DFT results

crystal & symmetry & theory & γ_el [mJ/(mol K²)] \\
\hline
Ni3Bi & I4/mmm, #139 & PBEsol+DMFT & 11.900 \\
Cu2ZnTiS2Se2 & Ama2 & PBEsol+DMFT & 16.032 \\